Calculated properties

Ca$_5$Pb$_9$MnSi$_9$O$_{33}$ in No. 174
functional: r2SCAN+U
effective density of states for holes at T = 300 K: 8.2e+20 per cm³
VB1–VB2 splitting in the spin channel of the VBM: 0.00 eV
magnitude of the VBM offset between spin channels: 0.84 eV

EuI$_3$O$_9$ in No. 14
functional: r²SCAN
effective density of states for holes at T = 300 K: 1.1e+20 per cm³
VB1–VB2 splitting in the spin channel of the VBM: 0.00 eV
magnitude of the VBM offset between spin channels: 0.05 eV

Li$_3$MnAl$_2$O$_6$ in No. 2
functional: r2SCAN+U
effective density of states for holes at T = 300 K: 4.2e+20 per cm³
VB1–VB2 splitting in the spin channel of the VBM: 0.01 eV
magnitude of the VBM offset between spin channels: 0.61 eV

AgMn$_2$PaO$_6$ in No. 146
functional: r2SCAN+U
effective density of states for holes at T = 300 K: 5.5e+19 per cm³
VB1–VB2 splitting in the spin channel of the VBM: 0.16 eV
magnitude of the VBM offset between spin channels: 0.46 eV

Cs2NaAmCl6 in Fm-3m
functional: r2SCAN+rVV10
effective density of states for holes at T = 300 K: 1.1e+21 per cm³
VB1–VB2 splitting in the spin channel of the VBM: 0.00 eV
magnitude of the VBM offset between spin channels: 1.65 eV

chromium orthovanadate in No. 4
functional: r2SCAN+U
effective density of states for holes at T = 300 K: 8.2e+19 per cm³
VB1–VB2 splitting in the spin channel of the VBM: 0.37 eV
magnitude of the VBM offset between spin channels: 0.97 eV

MgNiTiO(PO$_4$)$_2$ in No. 62
functional: r2SCAN+U
effective density of states for holes at T = 300 K: 2.8e+20 per cm³
VB1–VB2 splitting in the spin channel of the VBM: 0.00 eV
magnitude of the VBM offset between spin channels: 0.20 eV

Mg$_{30}$CoVO$_{32}$ in No. 123
functional: r2SCAN+U
effective density of states for holes at T = 300 K: 1e+21 per cm³
VB1–VB2 splitting in the spin channel of the VBM: 0.00 eV
magnitude of the VBM offset between spin channels: 2.25 eV

C$_3$H$_{10}$CuO$_8$ in No. 2
functional: r2SCAN+rVV10
effective density of states for holes at T = 300 K: 5.1e+20 per cm³
VB1–VB2 splitting in the spin channel of the VBM: 0.22 eV
magnitude of the VBM offset between spin channels: 0.28 eV

C$_{14}$H$_{12}$CuN$_4$O$_4$ in No. 15
functional: r2SCAN+rVV10
effective density of states for holes at T = 300 K: 1.1e+21 per cm³
VB1–VB2 splitting in the spin channel of the VBM: 0.00 eV
magnitude of the VBM offset between spin channels: 0.61 eV

CsUBS4 in P21/m
functional: r²SCAN
effective density of states for holes at T = 300 K: 1e+21 per cm³
VB1–VB2 splitting in the spin channel of the VBM: 0.00 eV
magnitude of the VBM offset between spin channels: 0.62 eV

K4PaPu3O12 in I4/mmm
functional: r²SCAN
effective density of states for holes at T = 300 K: 2.5e+21 per cm³
VB1–VB2 splitting in the spin channel of the VBM: 0.00 eV
magnitude of the VBM offset between spin channels: 0.03 eV

Sr$_6$Ir$_5$O$_{15}$ in No. 155
functional: r²SCAN
effective density of states for holes at T = 300 K: 6.7e+20 per cm³
VB1–VB2 splitting in the spin channel of the VBM: 0.15 eV
magnitude of the VBM offset between spin channels: 0.02 eV

NiSc$_2$NpO$_8$ in No. 12
functional: r2SCAN+U
effective density of states for holes at T = 300 K: 1.6e+20 per cm³
VB1–VB2 splitting in the spin channel of the VBM: 0.31 eV
magnitude of the VBM offset between spin channels: 0.02 eV

Ce$_2$Te$_4$O$_{11}$Cl$_2$ in No. 2
functional: r²SCAN
effective density of states for holes at T = 300 K: 3.5e+19 per cm³
VB1–VB2 splitting: 0.13 eV

Yb$_2$O$_2$(CN$_2$) in No. 164
functional: r²SCAN
effective density of states for holes at T = 300 K: 1.9e+20 per cm³
VB1–VB2 splitting in the spin channel of the VBM: 0.00 eV
magnitude of the VBM offset between spin channels: 0.25 eV